Computed values

ZrAuAl2 (space group P4/mmm); r2SCAN; unit cell volume: 69.52 Å³; number of formula units Z: 1